DFT results

Q: What does r2SCAN give for Ag1 C1 Ni1 Sc2 in P4/mmm, no. 123?
A: The nearest neighbours (Ni–C) is 1.84 Å, the nearest neighbours (Sc–C) is 2.29 Å and the nearest neighbours (Sc–Ag) is 2.94 Å.

Task: estimate the r2SCAN+rVV10 result for Se3 V2 in C2/m, no. 12.
Answer: mean Bader charge (V) 1.18 e and mean Bader charge (Se) -0.78 e

Task: estimate the r2SCAN result for Ge1 N4 Si1 Zn2 in I-42m, no. 121 (-2% strain applied along the [001] axis).
Answer: mean transverse strain 0.662 %

Task: estimate the r2SCAN+rVV10 result for Ba3Sr2CaS6 in C2/m.
Answer: energy above hull 30 meV/atom, cohesive energy 5.04 eV/atom and density 3.90 g/cm³

Q: What does GW (G₀W₀@r2SCAN) give for F4 V1 in P2_1/c, no. 14?
A: The calculated band gap is 3.98 eV.

Q: What does r2SCAN give for mawsonite Cu6Fe2SnS8?
A: The energy above hull is 9 meV/atom, the cohesive energy is 3.95 eV/atom, the density is 4.73 g/cm³ and the formation energy with spin-orbit coupling is -0.448 eV/atom.
In experiments on Cu6Fe2SnS8 (P-4m2), the density is 4.66 g/cm³ (mawsonite).

Task: estimate the r2SCAN result for Ir4 Ta3 W1 in Pmmm, no. 47.
Answer: states at the Fermi level 0.53 per eV per atom

Task: estimate the r2SCAN+SOC result for holes in hexagonal BaTiO3 in P63/mmc.
Answer: highest power factor over relaxation time (300 K) 7.8 ×10¹⁰ W/(m K² s), highest power factor over relaxation time (600 K) 21 ×10¹⁰ W/(m K² s) and highest power factor over relaxation time (900 K) 28 ×10¹⁰ W/(m K² s)

Q: What does DD-RSH-CAM give for H in an interstitial position in Cd1 Mg1 O2 in Cm, no. 8?
A: The transition level above valence band (+1/0) is 3.68 eV and the transition level below conduction band (+1/0) is 0.06 eV.

Q: What does HSE06+SOC give for p-type carriers in O6 Pb2 Ti1 Zr1 in Cm, no. 8?
A: The highest power factor over relaxation time (300 K) is 11 ×10¹⁰ W/(m K² s), the highest power factor over relaxation time (600 K) is 33 ×10¹⁰ W/(m K² s) and the highest power factor over relaxation time (900 K) is 54 ×10¹⁰ W/(m K² s).

Task: estimate the r2SCAN result for Pd6 Rh1 Zn5 in Cmmm, no. 65.
Answer: reflectance (450 nm) 57 %, reflectance (550 nm) 60 %, reflectance (633 nm) 63 % and reflectance (650 nm) 64 %

Task: estimate the PET-MAD-S 1.6 (machine-learned potential) result for Ta5 Zn3 in I4/mcm, no. 140 (remark: without LO-TO splitting).
Answer: highest zone-center phonon frequency 290 cm⁻¹

Task: estimate the r2SCAN with HSE06 band edges result for interstitial H in Ca2Al2O5 in Ima2 (in the growth that favours it most).
Answer: formation energy with Fermi level in mid gap 1.60 eV

Task: estimate the r2SCAN result for FePd in Pmma.
Answer: elastic constant (C44) 28.4 GPa, elastic constant (C55) 27.4 GPa and elastic constant (C66) 46.7 GPa

Q: What does HSE06 give for a (11-20) film of InAl2NAs2 (about 8 Å thick (on the ordered crystal's own axes), with P for the outermost As) (remark: doubtful: the k-points may have missed a band edge, or a crossing of bands)?
A: The ionization potential is 5.83 eV.

Q: What does r2SCAN give for Ge3 Si3 Ti10 in P-62m, no. 189?
A: The plasma frequency is 2.41 eV, the rms Fermi velocity is 2.68 ×10⁵ m/s, the resistivity times mean free path is 23.6 ×10⁻¹⁶ Ω m², the lowest plasma frequency is 2.14 eV, the highest plasma frequency is 2.86 eV and the resistivity times mean free path along best axis is 17.9 ×10⁻¹⁶ Ω m².